Compound	Symmetry	Case	Method	Acceptor transition level of the defect above the valence band maximum (HSE06) [eV]	HSE06 ionization energy of the deepest defect level, measured from the nearer band edge [eV]	EC − ED of interstitial hydrogen (HSE06) [eV]
La2I3Br3	P-6	H_i defect	the study of a defect in HSE06 (on r2SCAN+rVV10's structures)	2.29	1.48	1.48